{"compound": "trigonal ZnS", "space_group": "P3m1, trigonal", "method": "r2SCAN", "remark": "signs depend on the cell's orientation", "Pockels coefficient (r33) [pm/V]": -2.04, "Pockels coefficient (r13) [pm/V]": 0.98, "Pockels coefficient (r51) [pm/V]": 0.97, "Pockels coefficient (r22) [pm/V]": 0.00}
{"compound": "orthorhombic Y4ZnGa3 (100) surface", "space_group": "Imm2, orthorhombic", "system": "9.9 Å film", "method": "r²SCAN+rVV10", "surface energy [J/m²]": 1.44}
{"compound": "Be2SnPbP4", "space_group": "I-4", "method": "PBEsol", "elastic constant C44 [GPa]": 58.50, "Poisson's ratio (Hill average)": 0.237, "longitudinal speed of sound in a polycrystal [km/s]": 5.311, "transverse speed of sound in a polycrystal [km/s]": 3.118, "elastic Debye temperature [K]": 379.3}
{"compound": "orthorhombic Mn5Pt", "space_group": "Cmmm, orthorhombic", "method": "r2SCAN", "density of states within about 0.4 eV of the Fermi level [states/eV per atom]": 0.670, "shear modulus (Hill average) [GPa]": 64.27, "Young's modulus (Hill average) [GPa]": 157.8, "largest spin moment on one atom [μB]": 4.038, "Poisson's ratio (Hill average)": 0.227, "longitudinal speed of sound in a polycrystal [km/s]": 4.518}